According to HISS, KNaMnCl6 [P312] has a volume of the unit cell of 259.8 Å³, a number of formula units Z of 1 and a volume per atom of 28.87 Å³.
According to PBEsol, Cr2(SO4)3 [R-3] has a volume of the conventional unit cell (hexagonal axes) of 1262 Å³ and a number of formula units Z of 6.